First-principles data

We ran DFT-PBEsol on CsRb3Au4 (space group R-3m) and found that its single-crystal elastic constant C33 is 30.20 GPa, its single-crystal elastic constant C44 is 7.44 GPa, its VRH Poisson's ratio is 0.275, its polycrystalline longitudinal sound velocity is 1.925 km/s, its transverse elastic wave velocity in the polycrystal is 1.073 km/s and its Debye temperature from elastic constants is 110.3 K.